Computed values

Calculations on LaCoTeO6 (space group P6322) (temperature: 300) with r2SCAN yield a phonon thermal conductivity κph in the direction where it is highest, from the Boltzmann equation with r2SCAN at room temperature of 13.15 W/(m K), a direction-averaged phonon thermal conductivity of the isotopically pure crystal at room temperature from the Boltzmann transport equation with r2SCAN of 12.32 W/(m K), a proportion of heat-carrying phonon scattering due to four-phonon interactions in an r2SCAN BTE calculation at room temperature of 3.0 %, a Λ at κ_cum/κL = 0.5 (r2SCAN phonon BTE, 300 K) of 55.3 nm, a κL along a at room temperature (BTE, r2SCAN) of 13.15 W/(m K) and a BTE-calculated b-direction phonon thermal conductivity κph at room temperature in r2SCAN of 13.15 W/(m K).
With r2SCAN, we obtain for Sr3Zn4Sn2 (space group C2/m, no. 12) a total DOS at the Fermi energy calculated with SOC of 0.37 per eV per atom.
Calculations on PbSbO2F (space group P21/m, no. 11) with rVV10 yield a V/N of 18.5 Å³/atom.
With r2SCAN, we obtain for Pd4Pt5Cu (space group P4/mmm, no. 123) a Cu magnetic moment of 0.06 μ_B.
With r2SCAN, we obtain for LiSm2YTe5 (space group C2/m, no. 12) a V/N of 33.4 Å³/atom.
With r2SCAN, we obtain for Au3SiBi (space group Pmn21) an ε″ (interband, 3 eV) of 14 and an ε″ (interband, 5 eV) of 5.7.
With r2SCAN, we obtain for Ti3NbZn (space group C2/m, no. 12) a plasma frequency of 1.62 eV, a Fermi velocity vF (rms) of 1.36 ×10⁵ m/s, a ρ0 × λ of 27.5 ×10⁻¹⁶ Ω m², an ωp,min of 1.55 eV, an ωp,max of 1.67 eV and a figure of merit ρλ along the optimal transport axis of 26.2 ×10⁻¹⁶ Ω m².
With r2SCAN, we obtain for Mg3Pt4Sn (space group I4/mmm) an unscreened free-carrier plasma energy ħω_p of 5.73 eV, a lowest of the three principal unscreened plasma energies of 5.12 eV, a first (lowest) plasmon energy of 17.25 eV, a plasmonic quality factor −ε1/ε2 at 633 nm of 0.33, a fraction of incident sunlight absorbed by an opaque specimen of 35 % and a T_vis of a 10 nm film of 30 %.
Calculations on beta-zirconium monosilicide (space group Cmcm, no. 63) with LDA yield an electronic DOS in a window of about ±0.4 eV centered on the Fermi energy of 0.347 states/eV per atom.
Calculations on tetragonal chromium monoboride with r2SCAN yield an average linear thermal expansion coefficient at room temperature of 6.6 ×10⁻⁶ K⁻¹, a mean αL (300–1000 K) of 8.9 ×10⁻⁶ K⁻¹, a full-QHA average linear expansion coefficient α at room temperature of 6.8 ×10⁻⁶ K⁻¹, an electronic contribution to the thermal expansion coefficient of 0.3 ×10⁻⁶ K⁻¹, a thermodynamic Gruneisen parameter (300 K) of 1.44 and a (∂P/∂T)_V at room temperature of 4.9 MPa/K. When CrB (Cmcm) is measured, the linear thermal expansion coefficient is 12.3 10⁻⁶/K (300 to 1300 K).
With r2SCAN, we obtain for CsDyMo2O8 (space group P2/c) (at 300 K) a median group velocity of heat-carrying phonons along the direction of lowest thermal conductivity of 0.94 km/s and a median lifetime of phonons carrying heat along the worst-conducting direction of 4.4 ps.
Calculations on FeOF (space group P21/c) with r2SCAN yield an antiferromagnetic ordering temperature of 774 K, a MFA critical temperature Tc of 1240 K, a Curie–Weiss θ of -1350 K, a bandwidth of the spin-wave dispersion of 141 meV and a max. magnon speed of 40 km/s. In experiments on FeOF (P42/mnm), the Néel temperature is 315 K.